According to DFT-r2SCAN, double perovskite La2MgPtO6 (at 300 K) has a grain-interior phonon thermal conductivity parallel to a at 100 nm grain size of 3.3 W m-1 K-1, a b-axis κph within one 100 nm crystallite of 3.0 W m-1 K-1 and a lattice contribution to the thermal conductivity along c within one grain of size 100 nm of 3.4 W m-1 K-1.